First-principles data

crystal  symmetry  theory  result
Zr<sub>3</sub>C<sub>2</sub>  P6<sub>3</sub>/mmc  r²SCAN  conventional cell volume 158.9 Å³; number of atoms in the cell 10
Ba<sub>6</sub>AsP<sub>2</sub>N  P2<sub>1</sub>/c  r2SCAN+rVV10  unit cell volume (Z = 2) 690.0 Å³
bcc K  -  PET-OMAD-S (machine-learned potential)  volume of the unit cell 140.9 Å³; number of atoms in the cell 2; volume per atom 70.47 Å³
Zr<sub>2</sub>AgSi  P4/mmm  LDA  cell volume 70.13 Å³; number of atoms in the cell 4; volume per atom 17.53 Å³
Cs<sub>2</sub>Li<sub>4</sub>BiSb  Pmm2  HSE06  cell volume 261.3 Å³; number of formula units Z 1
HfSnZrSe<sub>5</sub>Te  Cm  vdW-DF-cx  cell volume (Z = 2) 479.1 Å³
TiTaAl<sub>6</sub>  C2/m  PET-OMAD-S (machine-learned potential)  cell volume 249.1 Å³; number of formula units Z 2
ordered Sr<sub>3</sub>In<sub>0.5</sub>Al<sub>0.5</sub>  I4/mmm  r²SCAN  unit-cell volume (16 atoms) 704.3 Å³; volume per atom 44.02 Å³
CuAu-ordered InGaSb2  P-4m2  rev-vdW-DF2  cell volume 133.2 Å³; number of formula units Z 1; volume per atom 33.30 Å³
Ca3MgAu3  Cmcm  r²SCAN  conventional cell volume 692.7 Å³; number of formula units Z 4; volume per atom 24.74 Å³
CdZn<sub>5</sub>Se<sub>6</sub>  R3m  PBEsol  conventional cell volume (hexagonal axes, 36 atoms) 837.1 Å³; volume per atom 23.25 Å³
SrNbSbO<sub>6</sub>  P312  PET-OMat-S+D3(BJ) (machine-learned potential)  unit cell volume (9 atoms) 132.5 Å³